Within r2SCAN+U+rVV10, the (010) surface of C4H6MnO6 (P2_12_12_1, No. 19) (top layer H, then HO, O, H (out of C2H), half a layer of H, 2 C (out of C2H) and O) is found to have an outward shift δz of outer H atoms with respect to mid-slab of -0.23 Å. PbBrCl (Pnma, No. 62) was studied in r2SCAN+rVV10, where its distance between the nearest lead and chlorine atoms equals 2.90 Å and its distance between the nearest lead and bromine atoms equals 3.05 Å. Within r2SCAN+rVV10, C15H15Cl2N5OPd (P-1, No. 2) is found to have an EFG tensor eigenvalue Vzz for O of -15.2 ×10²¹ V/m², a ηQ(O) of 0.12, an O NQCC (absolute value) of 9.39 MHz and an O NQR frequency ν_NQR (highest line) of 2.81 MHz. Gd4Zr3O12 (P-1) was studied in DFT (r2SCAN), where its linear thermal expansion coefficient αa at 300 K equals 9.1 ×10⁻⁶ K⁻¹, its coefficient of linear thermal expansion (CLTE) parallel to b at 300 K equals 7.2 ×10⁻⁶ K⁻¹ and its lattice thermal expansion coefficient (1/c)(dc/dT) at 300 K equals 3.7 ×10⁻⁶ K⁻¹.